Computed values

## Ca1 N2 Sr1 Zn1 in I4mm
r²SCAN results
remark: signs depend on the cell's orientation
piezoelectric stress coefficient e15: 0.08 C/m2
piezoelectric stress coefficient e31: 0.36 C/m2
piezoelectric stress coefficient e33: -0.60 C/m2

## LaYZr2O7 in Imma, electrons
HSE06 + SOC results
Seebeck coefficient at 900 K and a carrier concentration of 1e+18 cm⁻³: -606 μV K⁻¹
Seebeck coefficient at 900 K and a carrier concentration of 1e+19 cm⁻³: -409 μV K⁻¹
Seebeck coefficient at 900 K and a carrier concentration of 1e+20 cm⁻³: -218 μV K⁻¹
Seebeck coefficient at 900 K and a carrier concentration of 1e+21 cm⁻³: -65 μV K⁻¹

## Pt2Se3 in R-3m
r2SCAN+rVV10 results
shear modulus G: 34 GPa
modulus of elasticity in tension: 86 GPa

## Br2 Cs1 Re3 S4 in P21/c
HSE06 results
calculated smallest valence-to-conduction band separation at the same k-point: 2.76 eV
calculated band gap in the presence of spin-orbit coupling: 2.52 eV
calculated direct gap E_g,dir with spin-orbit coupling included: 2.66 eV

## Cu5 F1 O4 in P-1
r²SCAN results
crystal density: 6.06 g/cm³
E_compound − E_competing phases: 57 meV atom⁻¹
cohesion energy: 4.01 eV per atom

## LaPt5/CdZnTe2(001) interface
r²SCAN results
specific interfacial energy: 0.24 J/m²

## Cu3Au(111) on olivine-structured BeAl2O4(100)
r2SCAN+rVV10 with HSE06 band edges results
n-type Schottky barrier height: 5.12 eV

## P-Cu2MoS4, T = 600 K
r2SCAN+rVV10 results
lattice thermal conductivity κ_L of an individual 100 nm crystallite along the a axis: 3.7 W m⁻¹ K⁻¹
b-axis lattice thermal conductivity of a single 100 nm grain: 3.7 W m⁻¹ K⁻¹
κ_L ∥ c (within one 100 nm grain): 0.59 W m⁻¹ K⁻¹